At the hybrid DFT (HSE06) level, BeMnF4 (I41/amd) shows a band gap by HSE06 of 6.76 eV. At the hybrid DFT (HSE06) level, CdSbSe (R-3m) shows a band gap by HSE06 of 0.34 eV. According to hybrid DFT (HSE06), nickel trifluoride (NiF3) (R-3) has a band gap by HSE06 of 2.45 eV. At the hybrid DFT (HSE06) level, SrMgMn2Ge2 (P4/nmm) shows a band gap by HSE06 of 0.00 eV. According to hybrid DFT (HSE06), vacancy-ordered double perovskite cesium hexabromopalladate(IV) has a band gap by HSE06 of 1.50 eV. Experiment gives it a band gap of 1.6 eV (indirect). According to hybrid DFT (HSE06), CaCuO2 (P4/mmm) has a band gap by HSE06 of 2.38 eV. In experiments on CaCuO2 (P4/mmm), the band gap is 1.5 eV. According to hybrid DFT (HSE06), CrTiO3 (R3c) has a band gap by HSE06 of 1.62 eV. At the hybrid DFT (HSE06) level, rhombohedral BiFeO3 (R3c) shows a band gap by HSE06 of 3.43 eV.